[r2SCAN shifted to the HSE06 gap] GdH₃ in P6₃/mmc: theoretical excess of the optical onset over the energy gap = 2.01 eV, E_onset (direct absorption, α = 10/μm) = 2.56 eV, direct-transition absorption coefficient α(589 nm) = 0.19 per μm, theoretical maximum power conversion efficiency of a 0.5 μm thick solar cell from direct absorption = 0.2 %
[r2SCAN+rVV10] Bi2In3S7 in Cmc21: vib. free energy (50 K) = 27 meV per atom, vib. free energy (100 K) = 21 meV per atom, vib. free energy (298 K) = -37 meV per atom, vib. free energy (600 K) = -187 meV per atom, vib. free energy (1000 K) = -445 meV per atom
[DFT-r2SCAN] SnGe in P6₃mc: heat of formation = 0.0 eV per atom
[rVV10] TaCoSe₅ in Cmcm, ε_[100] = +0.75%, uniaxial: N(E) within ~0.4 eV of EF = 0.739 states/eV per atom, E_strain = 0.421 meV per atom, longitudinal stress in uniaxial tension (+) or compression (−) = 0.800 GPa
[r2SCAN+rVV10] SbSe₂ in C2/m: C11 = 42.8 GPa, C12 = 7.7 GPa, C13 = 15.1 GPa, C22 = 72.7 GPa, C23 = 21.9 GPa, C33 = 61.4 GPa
[r2SCAN+rVV10] amorphous B74N26 at 3.061 g/cm³ (remark: a learned potential made the glass; the glass is under strong stress): p = 16.5 GPa
[DFT-HSE06] NaNbO₂F₂ (001) surface in P2₁/c, terminated by O over NaF, from the bulk band edges: conduction band minimum below the vacuum level = 4.0 eV
[r2SCAN with HSE06 band edges] La2GaN3 in C2/c, Zr on La's site, site 8f at 0.24 0.21 0.85 (remark: further charges may be stable): (+1/0) level relative to the valence band maximum = 2.47 eV, (+1/0) level's depth below the conduction band minimum = 0.15 eV
[DFT-r2SCAN] Hf₃TiN₄ in C2/m, O_N (site 1 of 5), 1 of 24 replaced: N(E) within ~0.4 eV of EF = 0.357 states/eV per atom
[DFT-r2SCAN] HfZrTiNi₂Pd₂As₄ in Pm: minimum Ni–As interatomic distance = 2.37 angstrom, minimum Pd–As interatomic distance = 2.49 angstrom, minimum Ti–As interatomic distance = 2.49 angstrom, minimum Zr–As interatomic distance = 2.73 angstrom, minimum Hf–As interatomic distance = 2.74 angstrom
[DFT-r2SCAN] B20-type MnGe: wavenumber of the lowest-lying optical phonon at the Brillouin zone centre (negative if imaginary) = 112.7 cm-1
[r2SCAN and r2SCAN+rVV10] NiGeSe3 in C2/m: electronic contribution to the dielectric constant = 9.88, ε_ionic = 0.90, refractive index = 3.14, linear birefringence = 0.514, optical reflectivity at photon energies below Eg = 0.268, αe = 20.8 Å³ per formula unit